Compound  Symmetry  Case  Method  Density of states within about 0.4 eV of the Fermi level [states/eV per atom]
HfSi6C3Ge4  R3m  -  r2SCAN meta-GGA  0.170
triclinic As3 B1 Ga3 N1  P1, No. 1  neutral As vacancy defect (VAs) (next to 4 Ga), 32-atom supercell  HISS  0.139
orthorhombic C1 Ge5 Pb1 Si1  Pmm2, No. 25  -  r2SCAN+SOC  0.096
cubic Ir1 Pt1 Sc1 Zn1  F-43m, No. 216  -  rVV10  0.371
BaAg2  Cmmm  -  HLE17  0.444
Mo5Si3  C2/c  -  r2SCAN meta-GGA  0.635
orthorhombic Nb1 Ta5 W6  Immm, No. 71  -  r2SCAN+SOC  0.762
trigonal C2 N3 Nb5 Ta5  P3m1, No. 156  W substitutional on Ta (WTa) (site 1 of 5), 6.67% W-doped  HSE06 hybrid DFT  0.322
LuGeS  P4/nmm  -  r2SCAN meta-GGA  0.269
BaLaAu4  Cmmm  -  HSE06 hybrid DFT  0.517
orthorhombic Sb3 Sc4 Se1  Cmmm, No. 65  -  HSE06 hybrid DFT  0.266
orthorhombic V2 W1  Fmmm, No. 69  -  r2SCAN meta-GGA  1.168
orthorhombic Ca1 Pd4 Sb3 Sr2  C222, No. 21  Au substitutional on Pd (AuPd) (site 2 of 3), 1 in every 12 substituted  vdW-DF2  0.438
InSnBi  Pnma  +1.5% biaxial strain in the (010) plane, other dimensions held  OFR2  0.557
fluorite-type gold dialuminide  -  -  DFT-LDA  0.294
tetragonal Nb14 Sn1 Ta1  P4/mmm, No. 123  neutral Nb vacancy defect (VNb) (site 2 of 5), 32-atom supercell  r2SCAN meta-GGA  1.026